orthorhombic LaPtSi2 (lanthanum platinum silicide) (Cmcm, No. 63) | r2SCAN meta-GGA | net magnetic moment: 0.00 μB per formula unit